First-principles data

monoclinic cesium scandium sulfide CsSc5S8 [C2/m]; DFT (r2SCAN); main component Vzz of the EFG tensor at Cs: 9.21 ×10²¹ V/m²; EFG asymmetry parameter η at the Cs site: 0.59; Cs NQCC (absolute value): 0.764 MHz; highest-frequency Cs NQR line: 0.158 MHz
orthorhombic hafnium titanium oxide HfTiO(010) [Cmmm]; DFT (r2SCAN); surface formation energy: 2.01 J/m²
orthorhombic scandium titanium nitride Sc3TiN4 [Cmmm]; DFT (r2SCAN); work of adhesion at the interface with Cu(111) calculated with the r2SCAN functional: 1.27 J/m²
tetragonal strontium iridium hydride Sr2IrH5 [I4mm]; DFT (r2SCAN); bulk modulus B0: 47 GPa